According to DFT-HSE06, SrGeO4H2 (space group Cc) has an enthalpy of formation of -1.90 eV per atom. According to DFT-r2SCAN, K3SiNO3F6 (space group P63/mmc) has an energy above hull (E_hull) of 0.0 meV/atom, a cohesive energy Ec of 4.42 eV per atom and a calculated density of 2.76 g/cm3.